Bi4ClI3O4 [Amm2] by r²SCAN+rVV10 -> chlorine electric field gradient (V_zz) -4.33 ×10²¹ V/m², electric field gradient asymmetry η at the chlorine nucleus 0.27, Cl quadrupolar coupling magnitude 8.56 MHz, highest pure quadrupole resonance frequency of chlorine 4.33 MHz
C7H3NO6U [P2_12_12_1] by r²SCAN+rVV10 -> uranium electric field gradient (V_zz) 108 ×10²¹ V/m², electric field gradient asymmetry η at the uranium nucleus 0.14, nitrogen electric field gradient (V_zz) -7.32 ×10²¹ V/m², electric field gradient asymmetry η at the nitrogen nucleus 0.27, N quadrupolar coupling magnitude 3.62 MHz, highest pure quadrupole resonance frequency of nitrogen 2.95 MHz
Al7Au3Gd [R-3c] by r²SCAN -> gadolinium electric field gradient (V_zz) 3.50 ×10²¹ V/m², electric field gradient asymmetry η at the gadolinium nucleus 0.03, Gd quadrupolar coupling magnitude 108 MHz, highest pure quadrupole resonance frequency of gadolinium 53.8 MHz
NbNiTa [Fddd] by r²SCAN -> tantalum electric field gradient (V_zz) -16.0 ×10²¹ V/m², electric field gradient asymmetry η at the tantalum nucleus 0.37, Ta quadrupolar coupling magnitude 1229 MHz, highest pure quadrupole resonance frequency of tantalum 260 MHz, niobium electric field gradient (V_zz) -4.99 ×10²¹ V/m², electric field gradient asymmetry η at the niobium nucleus 0.75
AgAl4Ge3Sr2 [P-4m2] by r²SCAN -> strontium electric field gradient (V_zz) 1.88 ×10²¹ V/m², electric field gradient asymmetry η at the strontium nucleus 0.74, Sr quadrupolar coupling magnitude 13.9 MHz, highest pure quadrupole resonance frequency of strontium 2.21 MHz, silver electric field gradient (V_zz) -9.71 ×10²¹ V/m², electric field gradient asymmetry η at the silver nucleus 0.00
CoMnZn2 [I4/mmm] by r²SCAN -> manganese electric field gradient (V_zz) 0.19 ×10²¹ V/m², electric field gradient asymmetry η at the manganese nucleus 0.00, Mn quadrupolar coupling magnitude 1.51 MHz, highest pure quadrupole resonance frequency of manganese 0.454 MHz, cobalt electric field gradient (V_zz) 3.01 ×10²¹ V/m², electric field gradient asymmetry η at the cobalt nucleus 0.00
Na3YBi2Te6 [C2/m] by r²SCAN+rVV10 -> yttrium electric field gradient (V_zz) 0.42 ×10²¹ V/m², electric field gradient asymmetry η at the yttrium nucleus 0.70, bismuth electric field gradient (V_zz) -1.79 ×10²¹ V/m², electric field gradient asymmetry η at the bismuth nucleus 0.10, Bi quadrupolar coupling magnitude 18.2 MHz, highest pure quadrupole resonance frequency of bismuth 3.04 MHz
As4Co6Zn [P-6m2] by r²SCAN -> zinc electric field gradient (V_zz) -0.18 ×10²¹ V/m², electric field gradient asymmetry η at the zinc nucleus 0.00, Zn quadrupolar coupling magnitude 0.544 MHz, highest pure quadrupole resonance frequency of zinc 0.163 MHz
NiSb2Ti2 [P6_3/mmc] by r²SCAN -> titanium electric field gradient (V_zz) -2.07 ×10²¹ V/m², electric field gradient asymmetry η at the titanium nucleus 0.08, Ti quadrupolar coupling magnitude 12.3 MHz, highest pure quadrupole resonance frequency of titanium 2.64 MHz, nickel electric field gradient (V_zz) -3.22 ×10²¹ V/m², electric field gradient asymmetry η at the nickel nucleus 0.03
Ag5Ba6Ga [Immm] by r²SCAN -> gallium electric field gradient (V_zz) 0.95 ×10²¹ V/m², electric field gradient asymmetry η at the gallium nucleus 0.45, Ga quadrupolar coupling magnitude 3.92 MHz, highest pure quadrupole resonance frequency of gallium 2.02 MHz
GeI6ScTl [P312] by r²SCAN+rVV10 -> germanium electric field gradient (V_zz) -0.35 ×10²¹ V/m², electric field gradient asymmetry η at the germanium nucleus 0.00, Ge quadrupolar coupling magnitude 1.65 MHz, highest pure quadrupole resonance frequency of germanium 0.274 MHz, iodine electric field gradient (V_zz) -25.0 ×10²¹ V/m², electric field gradient asymmetry η at the iodine nucleus 0.33
Au2Se2Sr [I4_1/amd] by r²SCAN+rVV10 -> strontium electric field gradient (V_zz) 2.38 ×10²¹ V/m², electric field gradient asymmetry η at the strontium nucleus 0.00, Sr quadrupolar coupling magnitude 17.6 MHz, highest pure quadrupole resonance frequency of strontium 2.93 MHz, selenium electric field gradient (V_zz) -19.8 ×10²¹ V/m², electric field gradient asymmetry η at the selenium nucleus 0.29
CrCuS4Zr [P2/m] by r²SCAN -> copper electric field gradient (V_zz) 0.77 ×10²¹ V/m², electric field gradient asymmetry η at the copper nucleus 0.35, Cu quadrupolar coupling magnitude 4.10 MHz, highest pure quadrupole resonance frequency of copper 2.09 MHz, chromium electric field gradient (V_zz) -1.31 ×10²¹ V/m², electric field gradient asymmetry η at the chromium nucleus 0.81
HfMg2Pd8 [C2/m] by r²SCAN -> magnesium electric field gradient (V_zz) -0.40 ×10²¹ V/m², electric field gradient asymmetry η at the magnesium nucleus 0.58, Mg quadrupolar coupling magnitude 1.93 MHz, highest pure quadrupole resonance frequency of magnesium 0.547 MHz, hafnium electric field gradient (V_zz) 2.72 ×10²¹ V/m², electric field gradient asymmetry η at the hafnium nucleus 0.80
AlH2KNi3O12Si3 [P1] by r²SCAN+U -> potassium electric field gradient (V_zz) 0.95 ×10²¹ V/m², electric field gradient asymmetry η at the potassium nucleus 0.05, K quadrupolar coupling magnitude 1.38 MHz, highest pure quadrupole resonance frequency of potassium 0.693 MHz, aluminum electric field gradient (V_zz) -0.43 ×10²¹ V/m², electric field gradient asymmetry η at the aluminum nucleus 0.03
Cs2F7Pa [C2/c] by r²SCAN -> cesium electric field gradient (V_zz) -4.37 ×10²¹ V/m², electric field gradient asymmetry η at the cesium nucleus 0.96, Cs quadrupolar coupling magnitude 0.363 MHz, highest pure quadrupole resonance frequency of cesium 0.070 MHz, protactinium electric field gradient (V_zz) 50.0 ×10²¹ V/m², electric field gradient asymmetry η at the protactinium nucleus 0.44